| Compound | Space group | Functional | Cell volume V (hexagonal axes) [Å³] | Number of formula units Z |
|---|---|---|---|---|
| ZnSiN2 | R-3m | r2SCAN | 152.1 | 3 |